Computed values

When Ce$_2$CaNa$_3$S$_6$ (space group C2/m) is calculated with r²SCAN, the nearest-neighbour Ce–S distance is 2.78 angstrom, the nearest-neighbour Ca–S distance is 2.85 angstrom and the nearest-neighbour Na–S distance is 2.91 angstrom.
We ran r²SCAN on SnAgSr$_2$ (space group P4/mmm) and found that its nearest-neighbour Sr–Ag distance is 3.40 angstrom and its nearest-neighbour Sr–Sn distance is 3.48 angstrom.
When ordered Hg$_{0.2}$Cd$_{0.8}$Se (space group P3m1) is calculated with r2SCAN+rVV10, the nearest-neighbour Cd–Se distance is 2.64 angstrom and the nearest-neighbour Hg–Se distance is 2.66 angstrom.
We ran r²SCAN on Pd8Pt2Ge (space group C2/m) and found that its nearest-neighbour Pd–Ge distance is 2.67 angstrom, its Pd–Pd nearest-neighbor distance is 2.69 angstrom and its nearest-neighbour Pd–Pt distance is 2.75 angstrom.
When RuAgCaF$_6$ (space group P4$_2$nm) is calculated with r²SCAN, the nearest-neighbour Ru–F distance is 1.99 angstrom, the nearest-neighbour Ca–F distance is 2.25 angstrom and the nearest-neighbour Ag–F distance is 2.34 angstrom.
We ran r²SCAN on BaAuAl2Sn (space group I4mm) and found that its nearest-neighbour Au–Al distance is 2.58 angstrom, its nearest-neighbour Al–Sn distance is 2.88 angstrom and its nearest-neighbour Ba–Sn distance is 3.47 angstrom.
When RuCoScSi$_2$ (space group I$\bar{4}$m2) is calculated with r²SCAN, the nearest-neighbour Co–Si distance is 2.29 angstrom, the nearest-neighbour Ru–Si distance is 2.29 angstrom and the nearest-neighbour Sc–Si distance is 3.02 angstrom.
We ran r²SCAN on MnAu4Sn (space group P4/mmm) and found that its Au–Au nearest-neighbor distance is 2.72 angstrom, its nearest-neighbour Mn–Au distance is 2.77 angstrom and its nearest-neighbour Au–Sn distance is 2.93 angstrom.
We ran r²SCAN on In$_5$CrZr (space group P4/mmm) and found that its nearest-neighbour Cr–In distance is 2.78 angstrom, its In–In nearest-neighbor distance is 3.18 angstrom and its nearest-neighbour Zr–In distance is 3.18 angstrom.
We ran r2SCAN+rVV10 on Sn$_2$Cs$_3$Br$_9$ (space group P$\bar{3}$m1) and found that its nearest-neighbour Sn–Br distance is 2.64 angstrom and its nearest-neighbour Cs–Br distance is 3.83 angstrom.
We ran r²SCAN on ScPrTeO$_6$ (space group P$\bar{3}$1c) and found that its nearest-neighbour Te–O distance is 1.93 angstrom, its nearest-neighbour Sc–O distance is 2.11 angstrom and its nearest-neighbour Pr–O distance is 2.44 angstrom.
We ran r2SCAN+rVV10 on HfMn$_2$Te$_4$ (space group C2/m) and found that its nearest-neighbour Mn–Te distance is 2.77 angstrom and its nearest-neighbour Hf–Te distance is 2.85 angstrom.
We ran r²SCAN on Ba$_3$Tl$_4$O$_9$ (space group R3) and found that its nearest-neighbour Tl–O distance is 2.23 angstrom and its nearest-neighbour Ba–O distance is 2.62 angstrom.
We ran r2SCAN+rVV10 on C$_{15}$H$_9$F$_5$N$_2$O$_3$ (space group P$\bar{1}$) and found that its nearest-neighbour H–N distance is 1.02 angstrom, its nearest-neighbour C–H distance is 1.08 angstrom, its nearest-neighbour O–N distance is 1.22 angstrom, its nearest-neighbour C–O distance is 1.23 angstrom, its nearest-neighbour C–F distance is 1.32 angstrom and its C–C nearest-neighbor distance is 1.38 angstrom.
We ran r²SCAN on GaPt$_5$Mg$_2$B$_2$ (space group P4/mbm) and found that its nearest-neighbour Pt–B distance is 2.24 angstrom, its nearest-neighbour Mg–B distance is 2.61 angstrom and its nearest-neighbour Pt–Ga distance is 2.63 angstrom.
We ran r²SCAN on Hg$_2$MgNaF$_8$ (space group C2/m) and found that its nearest-neighbour Mg–F distance is 2.00 angstrom, its nearest-neighbour Hg–F distance is 2.13 angstrom and its nearest-neighbour Na–F distance is 2.20 angstrom.
We ran r²SCAN on PuK$_5$O$_6$ (space group C2/m) and found that its nearest-neighbour Pu–O distance is 2.00 angstrom and its nearest-neighbour K–O distance is 2.63 angstrom.
When Sr$_2$O$_3$H$_2$ (space group P$\bar{3}$m1) is calculated with r2SCAN+rVV10, the nearest-neighbour O–H distance is 0.96 angstrom and the nearest-neighbour Sr–O distance is 2.49 angstrom.
When Mn$_{23}$Dy$_6$ (space group Fm$\bar{3}$m) is calculated with r²SCAN, the Mn–Mn nearest-neighbor distance is 2.60 angstrom and the nearest-neighbour Dy–Mn distance is 3.11 angstrom.
We ran r²SCAN on CdBi$_2$Ba$_3$O$_9$ (space group P$\bar{3}$m1) and found that its nearest-neighbour Bi–O distance is 2.05 angstrom, its nearest-neighbour Cd–O distance is 2.22 angstrom and its nearest-neighbour Ba–O distance is 2.99 angstrom.
We ran r2SCAN+rVV10 on InKFr$_2$Sb$_2$ (space group Ibam) and found that its nearest-neighbour In–Sb distance is 2.93 angstrom, its nearest-neighbour K–Sb distance is 3.46 angstrom and its nearest-neighbour Fr–Sb distance is 3.86 angstrom.
When AgScCr2O8·2H2O (space group P-1) is calculated with r²SCAN, the nearest-neighbour O–H distance is 0.98 angstrom, the nearest-neighbour Cr–O distance is 1.60 angstrom, the nearest-neighbour Sc–O distance is 2.07 angstrom and the nearest-neighbour Ag–O distance is 2.35 angstrom.
When Sn$_3$Au$_4$AgSr$_2$ (space group P$\bar{4}$m2) is calculated with r²SCAN, the nearest-neighbour Au–Sn distance is 2.66 angstrom, the nearest-neighbour Ag–Au distance is 2.76 angstrom and the nearest-neighbour Sr–Sn distance is 3.59 angstrom.
When dicalcium nitride hydride (space group Fd$\bar{3}$m) is calculated with r²SCAN, the nearest-neighbour Ca–N distance is 2.40 angstrom and the nearest-neighbour Ca–H distance is 2.64 angstrom.